1. Fe2RhPt6 (C2/m): r2SCAN sizes of spin moments (with spin-orbit coupling, Fe) 3.38 μB, sizes of spin moments (with spin-orbit coupling, Rh) 0.60 μB, sizes of spin moments (with spin-orbit coupling, Pt) 0.33 μB, net spin moment (with spin-orbit coupling) 9.03 μB per formula unit
2. ZrTiPt2Si2 (P-4m2), -0.8% biaxial strain in the (100) plane: r2SCAN+D3(BJ) energy relative to the unstrained cell 2.235 meV/atom, mean in-plane stress, positive in tension -2.563 GPa
3. Fr3RhO3 (P21/m, #11): r2SCAN+rVV10 field gradient Vzz (Rh) -41.2 ×10²¹ V/m², field gradient's asymmetry (Rh) 0.09
4. Cs2KAs (P63/mmc): r2SCAN+rVV10 electron density of states mass 0.21 m_e, effective density of conduction states at 300 K 2.4e+18 per cm³, distance to the next conduction band 1.50 eV, hole mass 2.1 m_e, hole density of states mass 4.1 m_e, effective density of valence states at 300 K 2.1e+20 per cm³
5. LaZnAl3 (I4mm, #107): r2SCAN mean Bader charge (La) 1.36 e, mean Bader charge (Zn) -1.67 e, mean Bader charge (Al) 0.10 e
6. TlCuO (I41/a, #88), temperature: 900, bands: hse06, carriers: electrons, doping: 19: AMSET without the carriers' screening of phonons (r2SCAN's bands fitted to HSE06's, with spin-orbit coupling) Seebeck coefficient with 10¹⁹ electrons per cm³ at 900 K by AMSET -322 μV/K, peak power factor with electrons at 900 K by AMSET 5.4 μW/(cm K²), peak power factor with electrons at 900 K by AMSET along the best axis 6.5 μW/(cm K²), ratio of the best axis's peak power factor with electrons at 900 K by AMSET to the worst axis's at that doping 2.1, peak figure of merit with electrons at 900 K for an assumed lattice 0.35
7. CsRbSF6 (P3m1): HSE06 calculated band gap 5.7 eV
8. Y3Tl (Pm-3m, #221), biaxially strained by +1.5% in the (111) plane: r2SCAN lowest optical phonon at the zone centre (negative if imaginary) 75.62 cm⁻¹